Calculated properties

compound & space group & method & result \\
\hline
ordered Co$_3$Ge$_{0.5}$Si$_{0.5}$ & No. 123 & r²SCAN & energy above the convex hull 15 meV/atom; cohesive energy E$_c$ 4.74 eV atom⁻¹; N(E$_F$) 0.46 per eV per atom; bare Sommerfeld coefficient 4.32 mJ/(mol K²); density ρ 8.58 g/cc \\
RaAs$_3$ & No. 12 & r²SCAN+rVV10 & energy above the convex hull 8 meV/atom; cohesive energy E$_c$ 3.43 eV atom⁻¹; N(E$_F$) 0.04 per eV per atom; bare Sommerfeld coefficient 0.36 mJ/(mol K²); density ρ 6.44 g/cc; ΔE$_f$ with SOC -0.719 eV atom⁻¹ \\
Sc5Nb & Cmmm & r²SCAN & energy above the convex hull 118 meV/atom; cohesive energy E$_c$ 4.31 eV atom⁻¹; N(E$_F$) 1.09 per eV per atom; bare Sommerfeld coefficient 15.36 mJ/(mol K²); density ρ 3.78 g/cc \\
Ca$_2$CoIr$_3$Ga$_4$ & No. 115 & r²SCAN & energy above the convex hull 65 meV/atom; cohesive energy E$_c$ 4.71 eV atom⁻¹; N(E$_F$) 0.47 per eV per atom; bare Sommerfeld coefficient 11.2 mJ/(mol K²); density ρ 9.20 g/cc; ΔE$_f$ with SOC -0.526 eV atom⁻¹ \\
Sr$_2$PdPt$_3$Sn$_4$ & No. 115 & r²SCAN & energy above the convex hull 0.0 meV/atom; cohesive energy E$_c$ 4.62 eV atom⁻¹; N(E$_F$) 0.43 per eV per atom; bare Sommerfeld coefficient 10.0 mJ/(mol K²); density ρ 9.61 g/cc; ΔE$_f$ with SOC -0.821 eV atom⁻¹ \\
LaCu$_9$Zn$_2$ & No. 141 & r²SCAN & energy above the convex hull 23 meV/atom; cohesive energy E$_c$ 3.61 eV atom⁻¹; N(E$_F$) 0.45 per eV per atom; bare Sommerfeld coefficient 12.7 mJ/(mol K²); density ρ 8.33 g/cc \\
LaCuBi$_2$ & No. 129 & r²SCAN+rVV10 & energy above the convex hull 14 meV/atom; cohesive energy E$_c$ 4.02 eV atom⁻¹; N(E$_F$) 0.31 per eV per atom; bare Sommerfeld coefficient 2.96 mJ/(mol K²); density ρ 9.77 g/cc; ΔE$_f$ with SOC -0.637 eV atom⁻¹ \\
SrEuZn$_2$O$_2$S$_2$ & No. 156 & r²SCAN & energy above the convex hull 11 meV/atom; cohesive energy E$_c$ 4.36 eV atom⁻¹; N(E$_F$) 0.13 per eV per atom; bare Sommerfeld coefficient 2.56 mJ/(mol K²); density ρ 5.12 g/cc \\
Ti$_6$AuC$_4$ & No. 63 & r²SCAN & energy above the convex hull 22 meV/atom; cohesive energy E$_c$ 6.50 eV atom⁻¹; N(E$_F$) 0.36 per eV per atom; bare Sommerfeld coefficient 9.3 mJ/(mol K²); density ρ 6.60 g/cc; ΔE$_f$ with SOC -0.879 eV atom⁻¹ \\
Pd$_5$SnAs & No. 123 & r²SCAN & energy above the convex hull 0.0 meV/atom; cohesive energy E$_c$ 4.28 eV atom⁻¹; N(E$_F$) 0.50 per eV per atom; bare Sommerfeld coefficient 8.33 mJ/(mol K²); density ρ 10.6 g/cc; ΔE$_f$ with SOC -0.475 eV atom⁻¹ \\
Y3MgAl & Cmcm & r²SCAN & energy above the convex hull 13 meV/atom; cohesive energy E$_c$ 3.77 eV atom⁻¹; N(E$_F$) 0.58 per eV per atom; bare Sommerfeld coefficient 6.90 mJ/(mol K²); density ρ 3.92 g/cc \\
Ho3Rh3Ga8 & Immm & r²SCAN & energy above the convex hull 38 meV/atom; N(E$_F$) 0.51 per eV per atom; bare Sommerfeld coefficient 16.8 mJ/(mol K²); density ρ 9.17 g/cc \\
Y$_4$CrGa$_{12}$ & No. 229 & r²SCAN & energy above the convex hull 34 meV/atom; cohesive energy E$_c$ 3.72 eV atom⁻¹; N(E$_F$) 0.33 per eV per atom; bare Sommerfeld coefficient 13.3 mJ/(mol K²); density ρ 6.47 g/cc \\
SrMo6Se4S4 & P1 & r²SCAN & energy above the convex hull 0.0 meV/atom; cohesive energy E$_c$ 4.80 eV atom⁻¹; N(E$_F$) 0.20 per eV per atom; bare Sommerfeld coefficient 7.0 mJ/(mol K²); density ρ 5.94 g/cc \\
Au$_5$Zn$_4$Al & No. 123 & r²SCAN & energy above the convex hull 30 meV/atom; cohesive energy E$_c$ 2.90 eV atom⁻¹; N(E$_F$) 0.23 per eV per atom; bare Sommerfeld coefficient 5.4 mJ/(mol K²); density ρ 13.48 g/cc; ΔE$_f$ with SOC -0.248 eV atom⁻¹ \\
Ba$_3$Pd$_2$PaO$_9$ & No. 164 & r²SCAN & energy above the convex hull 46 meV/atom; cohesive energy E$_c$ 5.47 eV atom⁻¹; N(E$_F$) 0.15 per eV per atom; bare Sommerfeld coefficient 5.2 mJ/(mol K²); density ρ 7.62 g/cc; ΔE$_f$ with SOC -2.401 eV atom⁻¹ \\
Gd3SnO & Pm-3m & r²SCAN & energy above the convex hull 104 meV/atom; cohesive energy E$_c$ 5.22 eV atom⁻¹; N(E$_F$) 0.62 per eV per atom; bare Sommerfeld coefficient 7.30 mJ/(mol K²); density ρ 8.90 g/cc; ΔE$_f$ with SOC -1.587 eV atom⁻¹ \\
TiTaNb$_2$Mo & No. 11 & r²SCAN & energy above the convex hull 23 meV/atom; cohesive energy E$_c$ 6.28 eV atom⁻¹; N(E$_F$) 1.04 per eV per atom; bare Sommerfeld coefficient 12.30 mJ/(mol K²); density ρ 9.85 g/cc; ΔE$_f$ with SOC -0.061 eV atom⁻¹ \\
LaAlGe2 & Cmcm & r²SCAN & energy above the convex hull 71 meV/atom; cohesive energy E$_c$ 4.38 eV atom⁻¹; N(E$_F$) 0.36 per eV per atom; bare Sommerfeld coefficient 3.36 mJ/(mol K²); density ρ 5.74 g/cc \\
La$_4$PdAg$_3$ & No. 25 & r²SCAN & energy above the convex hull 15 meV/atom; cohesive energy E$_c$ 3.95 eV atom⁻¹; N(E$_F$) 0.88 per eV per atom; bare Sommerfeld coefficient 16.56 mJ/(mol K²); density ρ 7.30 g/cc \\
Sc$_6$Co$_5$Zn & No. 71 & r²SCAN & energy above the convex hull 17 meV/atom; cohesive energy E$_c$ 4.41 eV atom⁻¹; N(E$_F$) 0.46 per eV per atom; bare Sommerfeld coefficient 13.0 mJ/(mol K²); density ρ 5.38 g/cc \\
Hf$_3$NbMn$_4$ & No. 47 & r²SCAN & energy above the convex hull 158 meV/atom; cohesive energy E$_c$ 4.79 eV atom⁻¹; N(E$_F$) 0.83 per eV per atom; bare Sommerfeld coefficient 15.60 mJ/(mol K²); density ρ 10.59 g/cc; ΔE$_f$ with SOC 0.005 eV atom⁻¹ \\
TbCoSi & No. 129 & r²SCAN & energy above the convex hull 0.0 meV/atom; N(E$_F$) 0.41 per eV per atom; bare Sommerfeld coefficient 2.91 mJ/(mol K²); density ρ 7.74 g/cc; total mag. moment w/o 4f contribution 0.00 μB per formula unit \\
Cu$_2$Au$_2$Bi & No. 127 & r²SCAN & energy above the convex hull 126 meV/atom; cohesive energy E$_c$ 3.30 eV atom⁻¹; N(E$_F$) 0.27 per eV per atom; bare Sommerfeld coefficient 3.20 mJ/(mol K²); density ρ 13.92 g/cc; ΔE$_f$ with SOC 0.107 eV atom⁻¹ \\